Cr1 La2 O2 Se2 (P-1)
functional: r²SCAN shifted to the HSE06 gap
principal refractive index at 589 nm (41° from b): 2.47
principal refractive index at 589 nm (axis inclined 45° to c): 2.73
n (λ = 589 nm, E at 30° to a): 2.98

Cu1 La1 Mg2 Se4 (Cmcm)
functional: r²SCAN shifted to the HSE06 gap
refractive index na at 589 nm: 2.98
refractive index for 589 nm light polarised parallel to the b-axis: 2.96
index of refraction for c-polarized light (589 nm): 2.84

Ce1 Rb3 S6 Y2 (C2/m)
functional: r²SCAN+rVV10 shifted to the HSE06 gap
RI (λ = 589 nm, ⊥ ab plane): 1.98
refractive index for 589 nm light polarised parallel to the b-axis: 2.07
refractive index na at 589 nm: 2.07

C12H20N12Na2NiO18 (P-1)
functional: r²SCAN+rVV10 shifted to the HSE06 gap
n (λ = 589 nm, E at 27° to a): 1.44
principal refractive index at 589 nm (23° from b): 1.71
principal refractive index at 589 nm (axis inclined 37° to c): 1.71